First-principles data

1. orthorhombic TiGeO4 (space group #26): G0W0+BSE lowest direct exciton binding energy 0.898 eV, lowest bright exciton energy 4.729 eV, refractive index at 589 nm including excitonic effects 1.994
2. monoclinic Ca3Nb2O8 (space group #12): HSE06+BSE lowest direct exciton binding energy 1.216 eV, lowest bright exciton energy 4.927 eV, refractive index at 589 nm including excitonic effects 1.969
3. tetragonal AlB2N3 (space group #119), under biaxial strain of +2.25% in the (110) plane: HSE06+BSE lowest direct exciton binding energy 0.313 eV, refractive index at 589 nm including excitonic effects 2.194
4. rhombohedral Li3NbS3Se (space group #160): HSE06+BSE lowest direct exciton binding energy 2.055 eV, lowest bright exciton energy 2.288 eV
5. argyrodite Li6PO5Cl: HSE06+BSE lowest direct exciton binding energy 1.238 eV, lowest bright exciton energy 6.087 eV, refractive index at 589 nm including excitonic effects 1.709
6. hexagonal LaCuS2 (space group #194): HSE06+BSE (remark: doubtful) lowest direct exciton binding energy 0.474 eV, lowest bright exciton energy 2.958 eV, threshold energy for strong absorption (10 per micrometer) 2.842 eV, optical reflectance for 589 nm light 17.33 %, RI at 589 nm 2.426
7. orthorhombic GeZr2TiO8 (space group #35), cell parameters taken from HfZr2TiO8: G0W0+BSE lowest direct exciton binding energy 0.553 eV, refractive index at 589 nm including excitonic effects 2.226
8. rhombohedral CsRbHCl (space group #160), (0001) biaxial strain, ε∥ = +1.6%, ε⊥ = 0: G0W0+BSE lowest direct exciton binding energy 1.272 eV, lowest bright exciton energy 4.450 eV, refractive index at 589 nm including excitonic effects 1.704